Q: What does r2SCAN+rVV10 give for HgTl₂S₄ (space group I4̄, #82)?
A: The unit cell volume (14 atoms) is 366.2 Å³ and the volume per atom is 26.16 Å³.

Task: estimate the DFT-r2SCAN result for Mo₂VTa (space group Fm3̄m, #225).
Answer: cell volume V (Z = 4) 248.2 Å³ and volume per atom 15.51 Å³

Task: estimate the DFT-r2SCAN result for AlInCa (space group Pnma, #62).
Answer: conventional cell volume 296.9 Å³ and number of atoms in the cell 12

Task: estimate the DFT-PBEsol result for Fe6Al2B (space group P-62m).
Answer: unit-cell volume (9 atoms) 98.45 Å³

Task: estimate the DFT-PBE result for AlBN₂ (space group Cm, #8).
Answer: conventional cell volume (Z = 4) 132.0 Å³ and volume per atom 8.251 Å³

Q: What does r2SCAN+rVV10 give for Lu2Cu2SrPbSe6 (space group Amm2)?
A: The unit cell volume (24 atoms) is 556.9 Å³.

Task: estimate the DFT-r2SCAN result for PtK₂As₂ (space group Cmcm, #63).
Answer: cell volume V (20 atoms) 562.6 Å³

Task: estimate the DFT-PBE result for YAl2N3 (space group Cmcm).
Answer: cell volume 264.7 Å³ and number of atoms in the cell 24

Q: What does DFT-PBEsol give for hafnium disilicide (space group P6/mmm, #191)?
A: The unit-cell volume is 48.03 Å³, the number of atoms in the cell is 3 and the volume per atom is 16.01 Å³.

Task: estimate the DFT-r2SCAN result for antifluorite Rb2S (space group Fm-3m).
Answer: cell volume (12 atoms) 469.6 Å³

Q: What does DFT (LDA) give for CdK₂O₂ (space group I4/mmm, #139)?
A: The unit cell volume (Z = 2) is 192.9 Å³.

Task: estimate the DFT-r2SCAN result for silver orthovanadate (space group Fdd2, #43).
Answer: cell volume V (64 atoms) 902.4 Å³

Task: estimate the DFT-r2SCAN result for WTa₂TiN₄ (space group P3m1, #156).
Answer: volume of the conventional unit cell (Z = 1) 82.86 Å³

Q: What does PET-OMat-S (machine-learned potential) give for Pd₂Fe₂Sc₃Zr (space group I4mm, #107)?
A: The unit cell volume (16 atoms) is 268.4 Å³.

Task: estimate the DFT-r2SCAN result for Be3Al2P4 (space group I-42m).
Answer: cell volume (Z = 2) 293.9 Å³

Q: What does r2SCAN+rVV10 give for InPd₃ (space group Pm3̄m, #221)?
A: The unit cell volume (Z = 1) is 63.51 Å³.

Task: estimate the MACE-MPA-0 (machine-learned potential) result for In₅Cu₈Ni (space group Amm2, #38).
Answer: unit cell volume 435.4 Å³, number of atoms in the cell 28 and volume per atom 15.55 Å³

Task: estimate the DFT-PBE result for CuDyGe (space group P6₃mc, #186).
Answer: cell volume V 114.3 Å³ and number of formula units Z 2

Task: estimate the DFT-PBEsol result for In₂Ag₂MgSr (space group P3̄m1, #164).
Answer: volume of the conventional unit cell 144.4 Å³ and number of formula units Z 1

Task: estimate the DFT-PBEsol result for rock-salt strontium oxide (space group Fm3̄m, #225).
Answer: unit cell volume (Z = 4) 134.4 Å³

Q: What does vdW-DF2 give for orthorhombic silicon disulfide (space group Ibam, #72)?
A: The unit cell volume (12 atoms) is 317.6 Å³.

Q: What does DFT-PBEsol give for Cd₂STe (space group Pmc2₁, #26)?
A: The cell volume is 232.9 Å³ and the number of formula units Z is 2.

Task: estimate the DFT-PBEsol result for Ga₅P₄Sb (space group Cm, #8).
Answer: unit cell volume 431.3 Å³ and number of atoms in the cell 20

Task: estimate the r2SCAN+U result for Cr₃CuO₈ (space group C2/m, #12).
Answer: volume of the conventional unit cell 286.3 Å³ and number of formula units Z 2

Task: estimate the DFT-r2SCAN result for rosiaite (lead metaantimonate).
Answer: unit cell volume (Z = 1) 132.5 Å³

Task: estimate the optB88-vdW result for CaMgAsBr (space group P4/nmm).
Answer: cell volume (Z = 2) 201.5 Å³

Task: estimate the DFT-HSE06 result for Pb2OF2 (space group P42/mcm).
Answer: unit cell volume (Z = 2) 208.6 Å³

Task: estimate the rev-vdW-DF2 result for 1T-tantalum diselenide (space group P3̄m1, #164).
Answer: unit-cell volume (3 atoms) 65.41 Å³

Task: estimate the PET-OMat-S (machine-learned potential) result for MoW7 (space group P4/mmm).
Answer: cell volume V 129.0 Å³, number of atoms in the cell 8 and volume per atom 16.12 Å³

Task: estimate the DFT-r2SCAN result for CaIrAl2 (space group Cmcm).
Answer: volume of the unit cell (Z = 4) 322.4 Å³

Q: What does DFT-r2SCAN give for CuNiMo (space group P6̄m2, #187)?
A: The unit cell volume (3 atoms) is 37.09 Å³.

Task: estimate the HSE06+D3 result for BiTe₂Br₄ (space group P1̄, #2).
Answer: unit-cell volume 529.7 Å³, number of atoms in the cell 14 and volume per atom 37.83 Å³